{"formula": "PtPbS", "sg": "Pca2₁, no. 29", "xc": "DFT-PBEsol", "min. optical phonon freq. at Γ (imag. as negative) [cm⁻¹]": 64.60}
{"formula": "C₁₃H₂₁BrN₂O", "sg": "P-1, no. 2", "xc": "r2SCAN+rVV10", "Br quadrupolar coupling constant CQ (absolute value) [MHz]": 21.9, "max. NQR freq. (Br) [MHz]": 12.4}
{"formula": "Fe₂CoPt₄Cu", "sg": "P4mm, no. 99", "xc": "DFT-r2SCAN", "spontaneous magnetization [T]": 1.04, "electron spin polarisation at εF [%]": -53}
{"formula": "Ba₂MgS₂Cl₂", "sg": "I4/mmm, no. 139", "xc": "MS1", "volume per atom [Å^3/atom]": 28.2}
{"formula": "β-Co₂As₂O₇", "sg": "C2/m, no. 12", "case": "at 5 GPa", "xc": "DFT-HSE06", "largest atomic spin magnetic moment [Bohr magnetons]": 2.710}
{"formula": "LuO(NO₃)", "sg": "Aem2, no. 39", "xc": "r2SCAN+rVV10", "C44 [GPa]": 27.1, "C55 [GPa]": 22.4, "C66 [GPa]": 31.4}
{"formula": "BaAg2SnSe3S", "sg": "P1", "case": "electrons", "xc": "HSE06 + spin-orbit coupling", "(PF/τ)_max (300 K) [×10¹⁰ W/(m K² s)]": 4.5, "(PF/τ)_max (600 K) [×10¹⁰ W/(m K² s)]": 13, "(PF/τ)_max (900 K) [×10¹⁰ W/(m K² s)]": 16}
{"formula": "Mg₃Cd₃Se₄Te₂", "sg": "P3m1, no. 156", "case": "neutral magnesium antisite on the selenium site (site 2 of 4), 48-atom cell", "xc": "DFT-r2SCAN", "remark": "doubtful: the moment doesn't fit the electron count, so bands are partly filled on this k-mesh", "total spin magnetic moment of the cell [Bohr magnetons]": 0.667, "largest atomic spin magnetic moment [Bohr magnetons]": 0.047}